First-principles data

## Co2Sc3Si3 in Cmcm
DFT-r2SCAN results
energy above the convex hull: 5 meV per atom
crystal binding energy relative to isolated atoms: 5.25 eV atom⁻¹
DOS at the Fermi level: 0.40 per eV per atom
unrenormalized Sommerfeld coefficient γ0: 7.44 mJ/(mol K²)
calculated density: 4.49 g/cm³

## AlGaZr6 in P-6m2
DFT-r2SCAN results
energy above the convex hull: 40 meV per atom
crystal binding energy relative to isolated atoms: 5.39 eV atom⁻¹
DOS at the Fermi level: 0.63 per eV per atom
unrenormalized Sommerfeld coefficient γ0: 11.84 mJ/(mol K²)
calculated density: 6.40 g/cm³

## CrV6W in Cmmm
DFT-r2SCAN results
energy above the convex hull: 34 meV per atom
crystal binding energy relative to isolated atoms: 4.93 eV atom⁻¹
DOS at the Fermi level: 1.22 per eV per atom
unrenormalized Sommerfeld coefficient γ0: 23.04 mJ/(mol K²)
calculated density: 8.36 g/cm³
spin-orbit-corrected formation energy per atom: 0.007 eV atom⁻¹

## Ge4La2MgPt3 in P-4m2
DFT-r2SCAN results
energy above the convex hull: 13 meV per atom
crystal binding energy relative to isolated atoms: 5.19 eV atom⁻¹
DOS at the Fermi level: 0.39 per eV per atom
unrenormalized Sommerfeld coefficient γ0: 9.1 mJ/(mol K²)
calculated density: 9.81 g/cm³
spin-orbit-corrected formation energy per atom: -0.969 eV atom⁻¹

## Ca2AuSi in P21/m
DFT-r2SCAN results
energy above the convex hull: 62 meV per atom
crystal binding energy relative to isolated atoms: 3.73 eV atom⁻¹
DOS at the Fermi level: 0.49 per eV per atom
unrenormalized Sommerfeld coefficient γ0: 4.60 mJ/(mol K²)
calculated density: 5.07 g/cm³
spin-orbit-corrected formation energy per atom: -0.684 eV atom⁻¹

## Ba2DyCu3O7 in Pmmm
DFT-r2SCAN results
energy above the convex hull: 9 meV per atom
DOS at the Fermi level: 0.19 per eV per atom
unrenormalized Sommerfeld coefficient γ0: 6.0 mJ/(mol K²)
calculated density: 7.16 g/cm³
net magnetic moment excluding 4f moments: 0.00 μB per formula unit

## alpha-Si3Ta5 in I4/mcm
DFT-r2SCAN results
energy above the convex hull: 0.0 meV per atom
crystal binding energy relative to isolated atoms: 7.39 eV atom⁻¹
DOS at the Fermi level: 0.33 per eV per atom
unrenormalized Sommerfeld coefficient γ0: 6.24 mJ/(mol K²)
calculated density: 13 g/cm³
spin-orbit-corrected formation energy per atom: -0.678 eV atom⁻¹
lab value: density = 13.06 g/cm³ (X-ray), formation enthalpy = -335.4 kJ/mol

## Al6CaIr in P4/mmm
DFT-r2SCAN results
energy above the convex hull: 72 meV per atom
crystal binding energy relative to isolated atoms: 4.31 eV atom⁻¹
DOS at the Fermi level: 0.33 per eV per atom
unrenormalized Sommerfeld coefficient γ0: 6.16 mJ/(mol K²)
calculated density: 4.25 g/cm³
spin-orbit-corrected formation energy per atom: -0.462 eV atom⁻¹

## BaNiAl4 in Cmcm
DFT-r2SCAN results
energy above the convex hull: 177 meV per atom
crystal binding energy relative to isolated atoms: 3.77 eV atom⁻¹
DOS at the Fermi level: 0.35 per eV per atom
unrenormalized Sommerfeld coefficient γ0: 5.04 mJ/(mol K²)
calculated density: 4.17 g/cm³

## Co9NdSi2 in I41/amd
DFT-r2SCAN results
energy above the convex hull: 99 meV per atom
DOS at the Fermi level: 0.70 per eV per atom
unrenormalized Sommerfeld coefficient γ0: 19.9 mJ/(mol K²)
calculated density: 8.10 g/cm³
net magnetic moment excluding 4f moments: 12.82 μB per formula unit

## AgGa3Zr2 in Cm
DFT-r2SCAN results
energy above the convex hull: 71 meV per atom
crystal binding energy relative to isolated atoms: 4.30 eV atom⁻¹
DOS at the Fermi level: 0.34 per eV per atom
unrenormalized Sommerfeld coefficient γ0: 4.86 mJ/(mol K²)
calculated density: 7.73 g/cm³

## As2TeY3 in P-3m1
r2SCAN+rVV10 results
energy above the convex hull: 1 meV per atom
crystal binding energy relative to isolated atoms: 5.42 eV atom⁻¹
DOS at the Fermi level: 0.23 per eV per atom
unrenormalized Sommerfeld coefficient γ0: 3.18 mJ/(mol K²)
calculated density: 5.81 g/cm³
spin-orbit-corrected formation energy per atom: -1.808 eV atom⁻¹

## Cr2NiPd6 in Fmmm
DFT-r2SCAN results
energy above the convex hull: 33 meV per atom
crystal binding energy relative to isolated atoms: 4.14 eV atom⁻¹
DOS at the Fermi level: 0.88 per eV per atom
unrenormalized Sommerfeld coefficient γ0: 18.63 mJ/(mol K²)
calculated density: 10.41 g/cm³

## AlLa2Zn in Fm-3m
DFT-r2SCAN results
energy above the convex hull: 43 meV per atom
crystal binding energy relative to isolated atoms: 3.59 eV atom⁻¹
DOS at the Fermi level: 0.97 per eV per atom
unrenormalized Sommerfeld coefficient γ0: 9.12 mJ/(mol K²)
calculated density: 5.62 g/cm³

## LuPd4Sc2Si4 in Immm
DFT-r2SCAN results
energy above the convex hull: 0.0 meV per atom
crystal binding energy relative to isolated atoms: 5.29 eV atom⁻¹
DOS at the Fermi level: 0.46 per eV per atom
unrenormalized Sommerfeld coefficient γ0: 12.0 mJ/(mol K²)
calculated density: 7.40 g/cm³

## ZrNiPt2 in P4/mmm
DFT-r2SCAN results
energy above the convex hull: 24 meV per atom
crystal binding energy relative to isolated atoms: 6.34 eV atom⁻¹
DOS at the Fermi level: 0.18 per eV per atom
unrenormalized Sommerfeld coefficient γ0: 1.72 mJ/(mol K²)
calculated density: 14.72 g/cm³
spin-orbit-corrected formation energy per atom: -0.894 eV atom⁻¹